Formula  Space group  Case  Theory  Result
Y2WMoSi2C  Cm  -  r2SCAN  elastic stiffness constant C11 283 GPa; elastic stiffness constant C12 133 GPa; elastic stiffness constant C13 80.2 GPa; elastic stiffness constant C22 201 GPa; elastic stiffness constant C23 99.4 GPa; elastic stiffness constant C33 253 GPa
MgRh2SnO6  R3  -  r2SCAN  energy spacing of the two uppermost valence bands 0.03 eV
AgPdTe2  Pmma  -  r2SCAN  elastic stiffness constant C44 19.0 GPa; elastic stiffness constant C55 9.8 GPa; elastic stiffness constant C66 15.5 GPa
barium copper oxide (Ba2Cu5O10)  P2/m  -  r2SCAN  theoretical density 4.70 g/cc; E_hull (compound itself excluded from the hull) 90 meV/atom; energy of cohesion 4.25 eV/atom; density of states at the Fermi level 0.27 per eV per atom
thallium plutonium chloride (Tl3PuCl6)  P2_1/c  -  r2SCAN+U  formation enthalpy -1.7 eV/atom
Ti8NiAg3  P4/mmm  -  r2SCAN  orbital-resolved DOS at EF for Ti 3d (eV⁻¹ per Ti atom) 0.56; orbital-resolved DOS at EF for Ni 3d (eV⁻¹ per Ni atom) 0.47; orbital-resolved DOS at EF for Ag 4d (eV⁻¹ per Ag atom) 0.040
Li2EuGeS4  I-42m  at 600 K  r2SCAN  upper cut-off frequency enclosing 50% of the integrated spectral thermal conductivity κ(ω) 51 cm⁻¹; upper cut-off frequency enclosing 90% of the integrated spectral thermal conductivity κ(ω) 192 cm⁻¹
ordered CdS0.2Te0.6Se0.2  P1  -  HSE06  theoretical density 5.510 g/cc; average nearest-neighbor distance 2.666 Å; unit cell dimension a 6.342 Å; b 7.753 Å; unit-cell parameter c 7.767 Å; avg. distance from Te to its 4 NNs 2.831 Å